First-principles data

formula, space group, functional, volume [Å³ per atom]
Ba₂Pd₂Sn, No. 71, r²SCAN+rVV10, 27.5
LiCaTiTaO₆, No. 86, DFT (r2SCAN), 10.8